Computed values

According to r²SCAN+rVV10, the thallium palladium selenide Tl₂PdSe₂ (Pbam) has a shear modulus of 11 GPa and a Young's modulus of 31 GPa.